compound, space group, system, method, remark, polaron binding energy [eV]
Mg2CdZnO4, I-42m, self-trapped electron polaron, r²SCAN, no self-trapped carrier was found, 0.00